First-principles data

In2AsPSe8 (P1)
functional: r2SCAN+D3(BJ)
lowest optical phonon at the zone centre (negative if imaginary): 39.98 cm⁻¹

hexagonal MnCoGe (P6_3/mmc), under uniaxial strain of +3% in the [11-20] direction
functional: hybrid DFT (HSE06)
lowest optical phonon at the zone centre (negative if imaginary): 48.72 cm⁻¹

RuGe2 (Pnnm), lattice parameters set to PtGe2 values
functional: DFT (r2SCAN)
lowest optical phonon at the zone centre (negative if imaginary): 53.17 cm⁻¹

YAl2N3 (Cmc2_1)
functional: DFT-PBEsol
lowest optical phonon at the zone centre (negative if imaginary): 146.3 cm⁻¹
mean lattice thermal conductivity at 300 K: 16.95 W/(m K)
mean lattice thermal conductivity at 300 K with a single isotope of each element: 16.96 W/(m K)

Fr2BaSrF6 (Fm-3m), (111)-plane biaxial strain: +2%
functional: hybrid DFT (HSE06)
lowest optical phonon at the zone centre (negative if imaginary): -58.15 cm⁻¹

TaNiGa (F-43m), +2% biaxial strain parallel to (001), zero out-of-plane strain
functional: DFT-PBEsol
lowest optical phonon at the zone centre (negative if imaginary): 184.6 cm⁻¹

Sr2Ca4TeSe5 (C2), +3.38% shear deformation between [100] and [010]
functional: SevenNet-l3i5+D3(BJ) (machine-learned potential)
lowest optical phonon at the zone centre (negative if imaginary): 75.34 cm⁻¹

Ba2BiNbO6 (C2/m), under uniaxial strain of +1.6% in the [001] direction
functional: DFT-PBEsol
lowest optical phonon at the zone centre (negative if imaginary): 62.69 cm⁻¹
mean electronic relative permittivity: 6.085
long-wavelength refractive index (mean over directions): 2.467

WCo4Al3 (I4/mmm)
functional: SevenNet-l3i5 (machine-learned potential)
lowest optical phonon at the zone centre (negative if imaginary): 69.79 cm⁻¹

lutetium tantalate (I-4m2)
functional: MACE-MPA-0 (machine-learned potential)
lowest optical phonon at the zone centre (negative if imaginary): 59.66 cm⁻¹

Rh2CuAl (Fm-3m)
functional: PET-OMat-S (machine-learned potential)
lowest optical phonon at the zone centre (negative if imaginary): 168.4 cm⁻¹

Hg8SeTe7 (P-4m2)
functional: DFT (r2SCAN)
lowest optical phonon at the zone centre (negative if imaginary): 12.35 cm⁻¹

ScCu5 (F-43m)
functional: PET-OMat-S (machine-learned potential)
lowest optical phonon at the zone centre (negative if imaginary): 74.39 cm⁻¹

HfIr2Zn (P4/mmm)
functional: DFT (LDA)
lowest optical phonon at the zone centre (negative if imaginary): 128.7 cm⁻¹

CdI2-type vanadium diiodide
functional: r2SCAN+D3(BJ)
lowest optical phonon at the zone centre (negative if imaginary): 90.49 cm⁻¹

Pb6SSe5 (C2/m), (100)-plane biaxial strain: -1%
functional: PET-OMat-S (machine-learned potential)
lowest optical phonon at the zone centre (negative if imaginary): 15.31 cm⁻¹

In3Al3P5N (P3m1)
functional: PET-MAD-S 1.6 (machine-learned potential)
lowest optical phonon at the zone centre (negative if imaginary): 40.22 cm⁻¹

K2GaAlO4 (P2/m)
functional: DFT (r2SCAN)
lowest optical phonon at the zone centre (negative if imaginary): 131.1 cm⁻¹

rubidium hydrogen sulfide (P2_1/m), (010)-plane biaxial strain: -0.75%
functional: r2SCAN+D3(BJ)-ATM
lowest optical phonon at the zone centre (negative if imaginary): 34.75 cm⁻¹
mean electronic relative permittivity: 2.698
long-wavelength refractive index (mean over directions): 1.643

Ga2AlBP4 (P-42m), lattice parameters set to Ga2AlBAs4 values
functional: DFT (LDA)
lowest optical phonon at the zone centre (negative if imaginary): 114.0 cm⁻¹

Au2In (Fd-3m)
functional: HISS
lowest optical phonon at the zone centre (negative if imaginary): -54.42 cm⁻¹

IrNi2ZnB (P4/mmm)
functional: HSEsol
lowest optical phonon at the zone centre (negative if imaginary): 97.98 cm⁻¹

copper(I) phosphate (P-43m)
functional: PET-OMat-S (machine-learned potential)
lowest optical phonon at the zone centre (negative if imaginary): -124.9 cm⁻¹

Ga2Al3As4Sb (R3m)
functional: DFT-PBEsol
lowest optical phonon at the zone centre (negative if imaginary): 39.63 cm⁻¹
mean lattice thermal conductivity at 300 K: 24.07 W/(m K)
lattice thermal conductivity across the c axis at 300 K: 27.48 W/(m K)
lattice thermal conductivity along the c axis at 300 K: 17.24 W/(m K)
mean lattice thermal conductivity at 300 K with a single isotope of each element: 24.38 W/(m K)